DFT results

Compound, Space group, Theory, Reflectivity at 450 nm [%], Reflectivity at 550 nm [%], Reflectivity at 633 nm [%], Reflectivity at 650 nm [%]
orthorhombic Sc2NbRu3, No. 65, r²SCAN, 53, 53, 54, 55
rhombohedral Sc3C2, No. 166, r2SCAN+rVV10, 41, 40, 41, 41
YNi2Ge2, P4/nmm, r²SCAN, 40, 43, 53, 56
orthorhombic Ca4AuN2, No. 63, r²SCAN, 37, 31, 29, 30